Sr(0001)/K2SiF6(111) interface by r2SCAN+rVV10 => smallest cross-interface atomic separation 3.29 Å, interfacial dipole 1.50 eV
scandium zirconium manganese arsenide (Sc3Zr3MnAs2) [P-62m, #189] by r2SCAN => ρλ product along the least favorable axis 59.5 ×10⁻¹⁶ Ω m², transport spin polarization Pt 4 %
intermetallic Gd2Zn17 [R-3m, #166] by r2SCAN => reflectance trough wavelength 630 nm, dip reflectivity R_dip 59 %
calcium bismuth selenide (CaBi2Se4) [R-3m, #166] by r2SCAN with spin–orbit coupling (remark: The undoped crystal's own electrons and holes change the coefficient by 10 μV/K or more up to 10¹⁸ per cm³ at 600 K and up to 10¹⁹ at 900 K, and the second set's often at heavier doping and lower temperature too. Those values, of which some even have their sign reversed, hang on the gap, and on giving electrons and holes the same relaxation time. r2SCAN usually makes a gap too narrow. HSE06 gives these bands a gap of 0.58 eV) => intrinsic a-axis thermopower at 300 K -297 uV/K, intrinsic a-axis thermopower at 600 K -183 uV/K, intrinsic a-axis thermopower at 900 K -138 uV/K, Seebeck coefficient along c at zero doping and T = 300 K -147 uV/K, Seebeck coefficient along c at zero doping and T = 600 K -143 uV/K
copper indium aluminum selenide (CuIn4AlSe8) [P-42m, #111], 600 K by r2SCAN+rVV10 => median mean free path of heat-carrying phonons 31 nm, median vg (heat carriers) 1.7 km s⁻¹, median lifetime of heat-carrying phonons 18 ps
barium yttrium gallium sulfide (BaYGaS4) [P21/m, #11] by r2SCAN with spin–orbit coupling => SOC-induced valence-band spin splitting 0.00 meV, valence-band spin-splitting coefficient α 0.00 eV Å, CB spin splitting 0.00 meV, CB spin-splitting coefficient α 0.00 eV Å
Cs2NaP [P63/mmc], on the lattice of Rb2NaP by PBEsol => calculated energy band gap 0.67 eV
WNiRhIr [I-4m2] by r2SCAN => tungsten 5d occupation number per atom 4.8, mean energy of the filled tungsten 5d states measured from the Fermi level -3.52 eV, nickel 3d occupation number per atom 8.8, mean energy of the filled nickel 3d states measured from the Fermi level -1.83 eV, rhodium 4d occupation number per atom 8.2, mean energy of the filled rhodium 4d states measured from the Fermi level -3.28 eV
intermetallic VMn2Ru3 [P4/mmm, #123] by r2SCAN => ε′(633 nm) 7.9, ε2 at 633 nm 41
lanthanum bismuth selenide (La4Bi3Se) [P2/c, #13] by r2SCAN+rVV10 => plasma energy 2.93 eV, Fermi-surface rms average of vF 6.02 ×10⁵ m/s, electrical resistivity times electron MFP 35.2 ×10⁻¹⁶ Ω m², minimum unscreened plasma frequency 2.86 eV, largest principal value of ωp 3.03 eV, best-axis ρλ 32.3 ×10⁻¹⁶ Ω m²
monoclinic calcium carbide-III by r2SCAN+rVV10 => net magnetic moment μ 0.00 Bohr magnetons per atom
nickel gallium phosphide (Ni2GaP) [P21/c, #14] by r2SCAN => Bader partial charge averaged over Ni sites -0.05 e, Bader partial charge averaged over Ga sites 0.42 e, Bader partial charge averaged over P sites -0.32 e
intermetallic RhPt5 [Cmmm, #65], ε_biax = +3% in the (010) plane by PBEsol => lowest Γ-point phonon frequency excluding acoustic modes (imaginary reported as negative) 101.2 cm⁻¹
strontium platinum sulfide (SrPt2S4) [P21/m, #11], (001) facet, terminated by a half layer of Sr2S2 over S by r2SCAN => surface energy γ 0.60 J m⁻²
Ba2CoLa2O12W2 [R-3m, #166] by r2SCAN+U => W-site Vzz 13.9 ×10²¹ V/m², ηQ(W) 0.00
palladium rhenium chloride (PdReCl6) [C2/m, #12] by r2SCAN+rVV10 shifted to the HSE06 gap => long-wavelength refractive index 2.19, electronic dielectric constant 4.79, refractive index n (λ = 589 nm) 2.24, long-wavelength refractive-index anisotropy 0.098, birefringence (λ = 589 nm) 0.497, direct absorption onset at α = 1 μm⁻¹ 1.93 eV
orthorhombic NiSiTi by HSE06 with spin–orbit coupling => a-axis electrical conductivity per relaxation time σ/τ of the undoped material at 300 K 17 ×10¹⁸ per Ω m s, a-axis electrical conductivity per relaxation time σ/τ of the undoped material at 600 K 19 ×10¹⁸ per Ω m s, a-axis electrical conductivity per relaxation time σ/τ of the undoped material at 900 K 23 ×10¹⁸ per Ω m s, σb/τ (undoped, 300 K) 33 ×10¹⁸ per Ω m s, σb/τ (undoped, 600 K) 38 ×10¹⁸ per Ω m s, σb/τ (undoped, 900 K) 46 ×10¹⁸ per Ω m s
TaW2MnB4 [Pmm2] by r2SCAN => Bader partial charge averaged over Ta sites 1.34 e, Bader partial charge averaged over W sites 0.71 e, Bader partial charge averaged over Mn sites 0.75 e, Bader partial charge averaged over B sites -0.88 e
intermetallic MnIrCuGa [F-43m, #216] by r2SCAN with spin–orbit coupling => magnetocrystalline anisotropy constant 8.28 MJ/m³, MCA energy 2.8 meV per magnetic atom
GeIn2N4Zn [I-42m, #121] by WC (remark: doubtful: it includes the strain energy of another functional's geometry) => formation energy per atom -0.09 eV/atom
2H-tungsten diselenide, Re_{W}-Va_{Se} associate by HSE06 (remark: the donor level of Re_W is probably too deep) => pair binding energy for EF at the VBM (energy cost of separating the pair) 0.00 eV, pair binding energy for EF at midgap (energy cost of separating the pair) 0.42 eV, pair binding energy for EF at the CBM (energy cost of separating the pair) 0.89 eV, pair binding energy for neutral pair from neutral constituents (energy cost of separating the pair) 0.78 eV
Ta3Al2C(110)/monoclinic HfO2(10-1) interface by r2SCAN+rVV10 => smallest cross-interface atomic separation 1.86 Å, interfacial dipole 0.53 eV
alpha-antimony telluride by BLYP (remark: it relaxed far from the starting structure; from a calculation that gave no moduli) => single-crystal elastic constant C11 32.8 GPa, single-crystal elastic constant C12 6.7 GPa, single-crystal elastic constant C13 0.0 GPa, single-crystal elastic constant C33 0.4 GPa, single-crystal elastic constant C44 0.2 GPa, single-crystal elastic constant C66 13.0 GPa
TaNi12In3 [P4/mmm] by r2SCAN => atomic volume 12.4 Å3/atom